Compound	Space group	Functional	Vibrational entropy S$_{vib}$ at T = 50 K [J/(mol K)]	Vibrational entropy S$_{vib}$ at T = 100 K [J/(mol K)]	Vibrational entropy S$_{vib}$ at T = 200 K [J/(mol K)]	Vibrational entropy S$_{vib}$ at T = 298 K [J/(mol K)]	Vibrational entropy S$_{vib}$ at T = 600 K [J/(mol K)]	Vibrational entropy S$_{vib}$ at T = 1000 K [J/(mol K)]
SrRuSbO$_6$	P312, trigonal	DFT-r2SCAN	13.5	46.8	115.2	175.5	308.7	417.6
Na$_2$PtH$_4$	I4/mmm, tetragonal	DFT-r2SCAN	18.9	49.7	99.4	135.8	217.7	291.2
MgCr5Se8	F-43m	DFT-r2SCAN	50	154	336	462	697	874
La3Ga5O12	Ia-3d	DFT-r2SCAN	22	92	254	396	700	944
LiTi$_2$(PO$_4$)$_3$	R$\bar{3}$c, rhombohedral	DFT-r2SCAN	18	70	185	290	529	738
K$_2$RhF$_6$	P$\bar{3}$m1, trigonal	DFT-r2SCAN	32.4	92.7	193.5	266.4	411.3	522.9
GdBiO$_4$	P2$_1$/c, monoclinic	DFT-r2SCAN	11.4	38.4	92.4	136.2	229.2	302.4
Rb2NaCoF6	Immm	r2SCAN+U	30	97	213	298	461	586